{"compound": "InSc₂P", "space_group": "R3̄m", "method": "MACE-MPA-0 (machine-learned potential)", "cell volume V (hexagonal axes) [Å³]": 265.8, "number of formula units Z": 3}
{"compound": "HfRu(CN)6", "space_group": "Fm-3m", "method": "DFT (r2SCAN)", "unit-cell volume [Å³]": 1205, "number of formula units Z": 4}
{"compound": "InAlN2", "space_group": "P3m1", "method": "DFT (PBEsol)", "unit-cell volume [Å³]": 51.45, "number of atoms in the cell": 4}
{"compound": "In₂AuKSeS₃", "space_group": "P3m1", "method": "r2SCAN+rVV10", "unit cell volume (8 atoms) [Å³]": 194.7}
{"compound": "Ca₃AsClBr₂", "space_group": "P4/mmm", "method": "TM", "unit cell volume (Z = 1) [Å³]": 197.9}
{"compound": "tetragonal sodium alanate", "method": "hybrid DFT (HSE06)", "unit cell volume [Å³]": 274.3, "number of formula units Z": 4, "volume per atom [Å³]": 11.43}
{"compound": "NiCaAs₂", "space_group": "Cmcm", "method": "DFT (r2SCAN)", "unit cell volume (Z = 4) [Å³]": 299.0}
{"compound": "titanium dioxide", "space_group": "C2/m", "method": "DFT (PBEsol)", "unit cell volume [Å³]": 566.9, "number of formula units Z": 16, "volume per atom [Å³]": 11.81}